Simulation summary

C30H32N6NiO4P2S4 (P-1) was studied in r2SCAN+rVV10, where its average QTAIM charge of N equals -0.84 e, its average QTAIM charge of H equals 0.06 e, its average QTAIM charge of Ni equals 1.01 e, its average QTAIM charge of C equals 0.18 e, its average QTAIM charge of P equals 2.66 e and its average QTAIM charge of O equals -1.26 e.

Y2NiRh (P4/mmm) was studied in r²SCAN, where its average QTAIM charge of Y equals 1.56 e, its average QTAIM charge of Ni equals -1.34 e and its average QTAIM charge of Rh equals -1.78 e.

Within r2SCAN+rVV10, NaSr2AcTe4 (P2/m) is found to have an average QTAIM charge of Na of 0.86 e, an average QTAIM charge of Sr of 1.48 e, an average QTAIM charge of Ac of 1.92 e and an average QTAIM charge of Te of -1.44 e.

Nb3Co8Al (P3m1) was studied in r²SCAN, where its average QTAIM charge of Nb equals 0.94 e, its average QTAIM charge of Co equals -0.49 e and its average QTAIM charge of Al equals 1.12 e.

Ba2RhPdIn4 (Amm2) was studied in r²SCAN, where its average QTAIM charge of Ba equals 1.20 e, its average QTAIM charge of Rh equals -1.07 e, its average QTAIM charge of Pd equals -0.99 e and its average QTAIM charge of In equals -0.08 e.

FeRh2 (P-3m1) was studied in r²SCAN, where its average QTAIM charge of Fe equals 0.55 e and its average QTAIM charge of Rh equals -0.27 e.

Li3Au4Al (I4/mmm) was studied in r²SCAN, where its average QTAIM charge of Li equals 0.86 e, its average QTAIM charge of Au equals -1.12 e and its average QTAIM charge of Al equals 1.88 e.

Within r²SCAN, HfN (P63/mmc) is found to have an average QTAIM charge of Hf of 1.95 e and an average QTAIM charge of N of -1.95 e.

Within r²SCAN, Ca8Zn2Ga (C2/m) is found to have an average QTAIM charge of Ca of 1.15 e, an average QTAIM charge of Zn of -3.00 e and an average QTAIM charge of Ga of -3.19 e.

Within r2SCAN+rVV10, Gd2SiAt2 (P-3m1) is found to have an average QTAIM charge of Gd of 1.62 e, an average QTAIM charge of Si of -1.97 e and an average QTAIM charge of At of -0.64 e.

LiSn(NH2)3 (P21/c) was studied in r2SCAN+rVV10, where its average QTAIM charge of Li equals 0.89 e, its average QTAIM charge of Sn equals 1.13 e, its average QTAIM charge of N equals -1.36 e and its average QTAIM charge of H equals 0.35 e.

Ra2I3Br (C2/m) was studied in r2SCAN+rVV10, where its average QTAIM charge of Ra equals 1.58 e, its average QTAIM charge of I equals -0.78 e and its average QTAIM charge of Br equals -0.83 e.

MoTe4Br (P-1) was studied in r2SCAN+rVV10, where its average QTAIM charge of Mo equals 0.76 e, its average QTAIM charge of Te equals -0.05 e and its average QTAIM charge of Br equals -0.57 e.

Ca2CoSi2O7 (P-421m) was studied in r2SCAN+U, where its average QTAIM charge of Ca equals 1.66 e, its average QTAIM charge of Co equals 1.38 e, its average QTAIM charge of Si equals 3.30 e and its average QTAIM charge of O equals -1.61 e.

Within r²SCAN, BaSrPuO6 (P312) is found to have an average QTAIM charge of Ba of 1.69 e, an average QTAIM charge of Sr of 1.62 e, an average QTAIM charge of Pu of 2.81 e and an average QTAIM charge of O of -1.02 e.

Within r²SCAN, La3Rh2Zn (P4/mmm) is found to have an average QTAIM charge of La of 1.29 e, an average QTAIM charge of Rh of -1.47 e and an average QTAIM charge of Zn of -0.93 e.